ZnAlMoO₄ in P-4m2, tetragonal
functional: r2SCAN
volume of the unit cell (28 atoms): 285.9 Å³
volume per atom: 10.21 Å³

LiPd₂Cu in P4/mmm, tetragonal
functional: r2SCAN
unit cell volume (Z = 1): 52.32 Å³
volume per atom: 13.08 Å³

beta-Zn2V2O7 in C2/m
functional: LDA
remark: doubtful: it relaxed to a cell whose proportions differ from the given one's by over 8%
unit cell volume: 255.8 Å³
number of atoms in the cell: 22

Zr₆AuZn₅ in Immm, orthorhombic
functional: r2SCAN
unit cell volume (Z = 2): 448.6 Å³
volume per atom: 18.69 Å³

Hg₃(BO₃)Cl in R3m, rhombohedral
functional: r2SCAN+rVV10
volume of the unit cell (hexagonal axes, 24 atoms): 478.1 Å³

CuAu-I-type Ga₂AsSb
functional: PBEsol
unit cell volume: 102.3 Å³
number of formula units Z: 1
volume per atom: 25.57 Å³

CsAtCl₆ in R-3m, rhombohedral
functional: r2SCAN+rVV10
unit cell volume (hexagonal axes): 764.9 Å³
number of formula units Z: 3
volume per atom: 31.87 Å³

Ca₂CuGa₃ in Cm, monoclinic
functional: r2SCAN
cell volume: 242.5 Å³
number of formula units Z: 2

stannite Cu₂ZnGeTe₄
functional: PBE+D3(BJ)
volume of the unit cell: 439.8 Å³
number of formula units Z: 2

Ir₄ZnGa₃ in R-3m, rhombohedral
functional: HSE06
unit cell volume (hexagonal axes): 328.2 Å³
number of formula units Z: 3
volume per atom: 13.68 Å³

CdZn₅Te₆ in R3m, rhombohedral
functional: PET-OMat-S+D3(BJ) (machine-learned potential)
volume of the unit cell (hexagonal axes): 1052 Å³
number of atoms in the cell: 36

body-centered cubic Mo
functional: vdW-DF-cx
unit-cell volume: 30.76 Å³
number of atoms in the cell: 2

ScZn2Sb in I4/mmm
functional: PBEsol
unit-cell volume (Z = 2): 149.1 Å³
volume per atom: 18.63 Å³

Ba₂Sr₂LaAl₃Ta₂O₁₅ in R-3m, rhombohedral
functional: r2SCAN
unit-cell volume (hexagonal axes, 75 atoms): 899.2 Å³

MnGaSe₂Br in P2/m, monoclinic
functional: PBEsol
remark: not the ground state
cell volume V (Z = 1): 118.0 Å³

Eu₂CdBi₂ in Cmc2₁, orthorhombic
functional: HSE06
remark: doubtful: it relaxed to a cell whose proportions differ from the given one's by over 8%
conventional cell volume: 694.3 Å³
number of atoms in the cell: 20

TiNbO₄ in I4₁/a, tetragonal
functional: r2SCAN
volume of the unit cell (Z = 4): 246.0 Å³
volume per atom: 10.25 Å³

Ru₃Pd in Fm-3m, cubic
functional: r2SCAN
conventional cell volume: 229.0 Å³
number of formula units Z: 4

NiFe₂O₂F₄ in P4₂/mnm, tetragonal
functional: r2SCAN+U
unit cell volume: 199.3 Å³
number of formula units Z: 2

CsKSe₃ in Cmc2₁, orthorhombic
functional: r2SCAN+rVV10
cell volume V: 668.6 Å³
number of atoms in the cell: 20
volume per atom: 33.43 Å³

Cr₁₂Pd₃Rh in Fm-3, cubic
functional: PET-OMat-S (machine-learned potential)
volume of the unit cell (64 atoms): 803.9 Å³

Ge₂TeS₆ in P2₁, monoclinic
functional: r2SCAN+rVV10
volume of the conventional unit cell: 1755 Å³
number of atoms in the cell: 72
volume per atom: 24.37 Å³

PtIr₄Al₅ in P4/m, tetragonal
functional: PET-OMat-S (machine-learned potential)
cell volume V (10 atoms): 139.3 Å³

rutile TaO₂ in P4₂/mnm, tetragonal
functional: PBEsol
unit cell volume (6 atoms): 70.08 Å³